Formula  Symmetry  System  Functional  Binding energy of one added C atom [eV]  Volume that one added C atom takes up [Å³]  Change of the cell's net moment with one C atom added [μB]
Ti4Ni2P3  Amm2  carbon interstitial  r²SCAN  -1.19  6.9  0.00